Calculated properties

r2SCAN run on (110)-oriented cubic MnCu2Ag surface (Fm-3m) finished: surface energy = 1.37 J m-2
r2SCAN run on (101)-oriented orthorhombic Mg2Si surface (Pnma), MgSi termination above Mg finished: surface energy = 0.94 J m-2
r2SCAN run on (001)-oriented tetragonal CaNiAl6 surface (P4/mmm), a half-occupied layer of Ca termination above Al finished: surface energy = 1.06 J m-2
r2SCAN run on (011)-oriented orthorhombic AgMnSnS4 surface (Imma), a half-occupied layer of Sn termination above Ag finished: surface energy = 0.46 J m-2
r2SCAN run on Mg2PtHg (Fm-3m), (110) surface finished: surface energy = 0.82 J m-2
r2SCAN run on UB2 (P6/mmm), (11-22) surface finished: surface energy = 2.66 J m-2
r²SCAN+rVV10 run on (-111)-oriented triclinic C14H20CuN4O12Zn surface (P-1), H termination above H, O, H2O2, H and C2H finished: surface energy = 0.21 J m-2
r²SCAN+rVV10 run on (118)-oriented tetragonal Hg5TeS4 surface (I-4m2) finished: surface energy = 0.33 J m-2